Simulation summary

DD-RSH-CAM predicts that gold at an interstitial site (Au_i) in 2H-molybdenum(IV) sulfide has a zero-phonon line energy E_ZPL for capture of a hole by the defect with charge 0 of 1.25 eV, a relaxation energy for hole capture in charge state 0 of 0.21 eV, an emission peak energy for radiative hole capture in charge state 0 of 1.05 eV and a spectral width of the emission at T = 300 K (h⁺ capture, initial q = 0) of 0.25 eV.

r2SCAN with HSE06 band edges gives interstitial O in Sr2ZrO4 (space group Pbam) (remark: further charges may be stable) a zero-phonon line energy E_ZPL for capture of an electron by the defect with charge 0 of 2.85 eV and a classical energy barrier to non-radiative electron capture by the defect in charge state 0 of 0.00 eV.

r2SCAN+rVV10 with HSE06 band edges gives Si on P's site in BaP3 (space group C2/m) (site 4i at 0.41 0 0.02) a zero-phonon line energy E_ZPL for capture of a hole by the defect with charge -1 of 0.61 eV, a relaxation energy for hole capture in charge state -1 of 0.25 eV, a crossing-point barrier for nonradiative multiphonon hole capture by the center in charge state -1 of 0.13 eV and an emission peak energy for radiative hole capture in charge state -1 of 0.36 eV.

r2SCAN with HSE06 band edges predicts that an oxygen self-interstitial (O_i) in ordered Ga1.75Al0.25O3 (space group #2) (remark: further charges may be stable) has a zero-phonon line energy E_ZPL for capture of a hole by the defect with charge -2 of 3.10 eV, a relaxation energy for hole capture in charge state -2 of 1.44 eV, an average phonon energy for hole capture in charge state -2 of 46 meV, a lower-bound estimate of the Huang–Rhys parameter S for hole trapping in charge state -2 of 31.5, a crossing-point barrier for nonradiative multiphonon hole capture by the center in charge state -2 of 0.48 eV and an emission peak energy for radiative hole capture in charge state -2 of 1.66 eV.

r2SCAN with HSE06 band edges predicts that a tellurium monovacancy (V_Te) in HfCu2Te2Se (space group #12) (Wyckoff position 4i (0.42, 0, 0.63)) has a zero-phonon line energy E_ZPL for capture of an electron by the defect with charge +2 of 0.56 eV, a lattice relaxation energy for electron capture by the +2 charge state of 0.26 eV, a ⟨ħω⟩ (e⁻ capture, initial q = +2) of 12 meV, a lower limit of the Huang-Rhys parameter for electron capture at q = +2 of 21.1, a classical energy barrier to non-radiative electron capture by the defect in charge state +2 of 0.09 eV and an E_em (radiative e⁻ capture, initial charge +2) of 0.30 eV.

r2SCAN+rVV10 with HSE06 band edges gives a phosphorus-on-tungsten substitution (P_W) in 2H-tungsten diselenide (remark: further charges may be stable) a zero-phonon line energy E_ZPL for capture of an electron by the defect with charge 0 of 0.99 eV, a lattice relaxation energy for electron capture by the 0 charge state of 0.04 eV, an E_em (radiative e⁻ capture, initial charge 0) of 0.95 eV and a full width at half maximum of the emission band at 300 K for electron capture at charge 0 of 0.11 eV.

r2SCAN with HSE06 band edges gives a niobium monovacancy (V_Nb) in potassium triniobate (KNb3O8) (space group #63) (4c (0, 0.76, 0.25)) a zero-phonon line energy E_ZPL for capture of a hole by the defect with charge -2 of 2.59 eV and a crossing-point barrier for nonradiative multiphonon hole capture by the center in charge state -2 of 0.11 eV.

r2SCAN with HSE06 band edges gives a lanthanum-on-calcium substitution (La_Ca) in Sr6CaZrB6O18 (space group #148) (remark: further charges may be stable) a zero-phonon line energy E_ZPL for capture of a hole by the defect with charge 0 of 4.48 eV, a relaxation energy for hole capture in charge state 0 of 1.24 eV, an average phonon energy for hole capture in charge state 0 of 80 meV, a lower-bound estimate of the Huang–Rhys parameter S for hole trapping in charge state 0 of 15.5, a crossing-point barrier for nonradiative multiphonon hole capture by the center in charge state 0 of 2.11 eV and an emission peak energy for radiative hole capture in charge state 0 of 3.24 eV.

r2SCAN+rVV10 with HSE06 band edges predicts that a nitrogen-on-tellurium substitution (N_Te) in CaTe2 (space group #205) has a zero-phonon line energy E_ZPL for capture of an electron by the defect with charge 0 of 1.74 eV, a lattice relaxation energy for electron capture by the 0 charge state of 0.36 eV, a ⟨ħω⟩ (e⁻ capture, initial q = 0) of 32 meV, a classical energy barrier to non-radiative electron capture by the defect in charge state 0 of 1.31 eV, an E_em (radiative e⁻ capture, initial charge 0) of 1.38 eV and a full width at half maximum of the emission band at 300 K for electron capture at charge 0 of 0.34 eV.

r2SCAN with HSE06 band edges predicts that a vanadium-on-indium substitution in bismuth indate (BiInO3) (space group #33) has a zero-phonon line energy E_ZPL for capture of an electron by the defect with charge +2 of 2.21 eV, a lattice relaxation energy for electron capture by the +2 charge state of 0.87 eV, a ⟨ħω⟩ (e⁻ capture, initial q = +2) of 68 meV, a lower limit of the Huang-Rhys parameter for electron capture at q = +2 of 12.7, a classical energy barrier to non-radiative electron capture by the defect in charge state +2 of 0.52 eV and an E_em (radiative e⁻ capture, initial charge +2) of 1.35 eV.

r2SCAN with HSE06 band edges gives a chromium-on-vanadium substitution (Cr_V) in tetragonal lanthanum vanadate a zero-phonon line energy E_ZPL for capture of a hole by the defect with charge 0 of 2.87 eV, a relaxation energy for hole capture in charge state 0 of 1.05 eV, an average phonon energy for hole capture in charge state 0 of 85 meV, a lower-bound estimate of the Huang–Rhys parameter S for hole trapping in charge state 0 of 12.3, a crossing-point barrier for nonradiative multiphonon hole capture by the center in charge state 0 of 0.78 eV and an emission peak energy for radiative hole capture in charge state 0 of 1.81 eV.

r2SCAN with HSE06 band edges gives antisite sulfur on the silicon sublattice (S_Si) in HgAg2SiS4 (space group #121) a zero-phonon line energy E_ZPL for capture of an electron by the defect with charge +1 of 0.92 eV, a lattice relaxation energy for electron capture by the +1 charge state of 0.28 eV, a ⟨ħω⟩ (e⁻ capture, initial q = +1) of 25 meV, a classical energy barrier to non-radiative electron capture by the defect in charge state +1 of 0.36 eV, an E_em (radiative e⁻ capture, initial charge +1) of 0.64 eV and a full width at half maximum of the emission band at 300 K for electron capture at charge +1 of 0.30 eV.